Computed values

| Compound | Space group | Method | Result |
|---|---|---|---|
| Ti4AsN2S | P-6m2, no. 187 | SCAN | unit cell volume (Z = 1) 99.53 Å³ |
| Na6ZnSb2 | C2/m | PET-MAD-S 1.6 (machine-learned potential) | conventional cell volume 497.3 Å³; number of atoms in the cell 18; volume per atom 27.63 Å³ |
| AgInGa4Te4Se4 | P-42m | r2SCAN | unit cell volume 404.6 Å³; number of formula units Z 1; volume per atom 28.90 Å³ |
| mixed-valence perovskite CsAuBr3 | - | vdW-DF-cx | unit cell volume 661.8 Å³; number of atoms in the cell 20 |
| indium tantalate | Cmmm, no. 65 | PBEsol | unit cell volume (12 atoms) 148.6 Å³; volume per atom 12.38 Å³ |
| Fr2KYI6 | Fm-3m, no. 225 | MS1 | cell volume V (40 atoms) 2121 Å³ |
| CsNdS2 | P6_3/mmc, no. 194 | r2SCAN+rVV10 | unit cell volume 246.2 Å³; number of formula units Z 2; volume per atom 30.78 Å³ |
| BSb | P-6m2 | rev-vdW-DF2 | unit cell volume (4 atoms) 91.66 Å³ |
| BaAgIn2Sn | I4mm | r2SCAN | volume of the conventional unit cell 284.9 Å³; number of formula units Z 2 |
| Ga3In2SbN3As3 | P31m, no. 157 | r2SCAN | conventional cell volume (Z = 1) 231.9 Å³; volume per atom 19.33 Å³ |
| ZrAlGe | P-62m | rSCAN | unit cell volume (9 atoms) 158.7 Å³ |
| Ti2MoTe2S4 | P6_3/mmc, no. 194 | r2SCAN+rVV10 | unit cell volume 383.4 Å³; number of atoms in the cell 18 |
| LaZn3Pb2 | P6/mmm | PET-OMat-S (machine-learned potential) | cell volume V 149.5 Å³; number of atoms in the cell 6 |
| KCoO2 | P4/nmm | HSE06 | volume of the conventional unit cell (Z = 2) 115.0 Å³ |
| Si3Ge2Sn | I-4m2, no. 119 | PET-OMat-S (machine-learned potential) | unit cell volume 284.6 Å³; number of formula units Z 2; volume per atom 23.71 Å³ |
| AgBiSiSe4 | I-4 | PBE0 | conventional cell volume (14 atoms) 392.6 Å³; volume per atom 28.04 Å³ |
| ordered SnS0.5Se1.5 | Pc, no. 7 | r2SCAN+D3(BJ) | cell volume V (12 atoms) 306.0 Å³; volume per atom 25.50 Å³ |
| Al2ScInN4 | R3m, no. 160 | PET-MAD-S 1.6+D3(BJ) (machine-learned potential) | volume of the conventional unit cell (hexagonal axes, 24 atoms) 239.4 Å³ |
| IrCuGa4 | P4/mmm, no. 123 | OFR2 | conventional cell volume (6 atoms) 97.40 Å³ |
| Ga3Al2P5 | I-4m2 | PBEsol+D3(BJ)+SOC | unit cell volume (20 atoms) 395.1 Å³ |
| Li3Ni9BC2 | P-62m, no. 189 | r2SCAN | unit cell volume (Z = 1) 149.2 Å³ |
| m = 4 monophosphate tungsten bronze W2O4(PO4) | - | r2SCAN | volume of the unit cell (44 atoms) 612.5 Å³ |
| Y4CuAg2In | R-3m, no. 166 | PBEsol | unit cell volume (hexagonal axes) 550.2 Å³; number of atoms in the cell 24 |
| NaZnGa3GeTe4 | P213 | r2SCAN+rVV10 | unit cell volume 1103 Å³; number of formula units Z 4; volume per atom 27.58 Å³ |